Sr2ZnSbP (space group P21/m) by HSE06 + SOC => σ/τ (undoped, best-conducting axis, 600 K) 0.0013 ×10¹⁸ per Ω m s, σ/τ (undoped, best-conducting axis, 900 K) 0.051 ×10¹⁸ per Ω m s, second-largest principal value of intrinsic σ/τ at 600 K 0.00033 ×10¹⁸ per Ω m s, second-largest principal value of intrinsic σ/τ at 900 K 0.013 ×10¹⁸ per Ω m s, undoped electrical conductivity normalised by relaxation time τ (third principal axis, 600 K) 0.00029 ×10¹⁸ per Ω m s, undoped electrical conductivity normalised by relaxation time τ (third principal axis, 900 K) 0.011 ×10¹⁸ per Ω m s
orthorhombic FeMoO3 (space group Pnma, No. 62) by r2SCAN+U => E(trial's own order) − E(lowest order found, collinear or not) 10.4 meV per magnetic atom, stabilisation energy of non-collinear magnetic order at fixed crystal structure 3.5 meV per magnetic atom, angle between the closest noncollinear magnetic moments 120 deg, energy gain of noncollinear order over the lowest collinear state 10.4 meV per magnetic atom, energy gain of noncoplanar order over the lowest coplanar or collinear state 0.0 meV per magnetic atom, EFM − E_min (minimum over collinear and non-collinear orders) 235 meV per magnetic atom
non-crystalline Si24.1Al12.4O56.5N7 by r2SCAN+rVV10 (remark: a learned potential made the glass; this method failed its lab check; its conductivities tend to be low) => harmonic (Allen-Feldman) thermal conductivity at 100 K 0.449 W m-1 K-1, harmonic (Allen-Feldman) thermal conductivity at 150 K 0.651 W m-1 K-1, harmonic (Allen-Feldman) thermal conductivity at 200 K 0.797 W m-1 K-1, harmonic (Allen-Feldman) thermal conductivity at 250 K 0.904 W m-1 K-1, harmonic (Allen-Feldman) thermal conductivity at 400 K 1.09 W m-1 K-1, harmonic (Allen-Feldman) thermal conductivity at 500 K 1.16 W m-1 K-1
K2CdZnF6 (space group Fm-3m) by DFT (r2SCAN) => 3p orbital population per K atom (occupied states) 6.0, potassium 3p band centre (filled states only, valence band top at zero) -11.22 eV, 4d orbital population per Cd atom (occupied states) 9.9, cadmium 4d band centre (filled states only, valence band top at zero) -5.62 eV, 3d orbital population per Zn atom (occupied states) 10, zinc 3d band centre (filled states only, valence band top at zero) -3.04 eV
ferroelectric LiNbO3 (space group R3c) by DFT (r2SCAN) (remark: signs depend on the cell's orientation) => frequency-doubling coefficient d33 -23.4 pm/V, frequency-doubling coefficient d31 -6.72 pm/V, frequency-doubling coefficient d22 -0.76 pm/V
tetragonal CaCu2O4 (space group I4_1/a, No. 88) by DFT (r2SCAN) => strongest IR peak position 655 cm⁻¹, integrated intensity of the strongest infrared absorption band 772 km/mol, total infrared intensity 2637 km/mol, max. polar LO freq. 691 cm⁻¹
In2GaSbN4 (space group Amm2) by PET-OMat-S (machine-learned potential) => lowest Γ-point phonon frequency excluding acoustic modes (imaginary reported as negative) 54.44 cm⁻¹
cristobalite-type BAsO4 (space group I-4), Si on As's site, in the growth that favours it most by r2SCAN with HSE06 band edges (remark: further charges may be stable) => formation energy (charge 0, Fermi level at VBM) 1.81 eV, formation energy (charge -1, Fermi level at VBM) 4.20 eV
tetragonal V14MoAu (space group P4/mmm, No. 123) by DFT (r2SCAN) => ΔEf -0.07 eV atom⁻¹
rhombohedral YIr3Si7 (space group R-3c, No. 167) by DFT (r2SCAN) => interband threshold energy Eib 0.74 eV, solar absorptance αs (opaque) 53 %, T_vis of a 10 nm film 25 %, energy width ΔE of the hyperbolic window 0.00 eV, average imaginary part of the interband relative permittivity (800–2500 nm) 5.5
Ba4BiP (space group P4/mmm) by r2SCAN+rVV10 => reflectance (λ = 450 nm) 34 %, reflectance (λ = 550 nm) 27 %, reflectance (λ = 633 nm) 24 %, reflectance (λ = 650 nm) 24 %
Na2MoO4 (space group Fd-3m) by DFT (r2SCAN) => NN Mo–O separation 1.77 angstrom, NN Na–O separation 2.38 angstrom
tetragonal Ga2AsBi (space group I-42d, No. 122) by DFT-PBEsol (remark: without LO-TO splitting) => highest-frequency Γ mode without LO–TO splitting 245 cm⁻¹
orthorhombic MnAl2WO8 (space group Cmmm, No. 65) by r2SCAN+U => me*[001] 0.55 m₀, electron effective mass along a 0.88 m₀, effective mass of electrons along the crystallographic b axis 4.0 m₀
Ba2TiS4 (space group Pnma), La on Ba's site, site 4c at 0.02 0.25 0.17 by hybrid DFT (HSE06) (remark: further charges may be stable) => ε(1+/0) − Ev 2.61 eV, donor ionization energy (1+/0) 0.35 eV
monoclinic Ta6O (space group C2/m, No. 12) by DFT (r2SCAN) => atomic volume 16.3 Å³/atom